* Sn<sub>3</sub>GeSe<sub>8</sub> (P-3m1, trigonal): PET-OMat-S+D3(BJ) (machine-learned potential) cell volume 293.6 Å³, number of formula units Z 1, volume per atom 24.47 Å³